r2SCAN+rVV10 gives InGeSe (space group R-3m) (at 300 K) a median speed of the phonons responsible for heat conduction along the hardest heat-flow direction of 0.83 km/s and a median phonon scattering time for heat-carrying modes in the direction of poorest heat conduction of 87 ps. r²SCAN gives La8Mg (space group I4/mmm) a G of 11.3 GPa, an elastic modulus of 29.5 GPa, a Poisson's coefficient ν of 0.30, a density of 5.90 g/cm^3, a bulk modulus of elasticity of 25.0 GPa and a universal anisotropy index (5G_V/GR + KV/KR − 6) of 3.0.